Calculated properties

| Compound | Symmetry | Method | Site moments (Ti) [μB] |
|---|---|---|---|
| Na₃TiF₆ | P2₁/c | r2SCAN+U | 0.72 |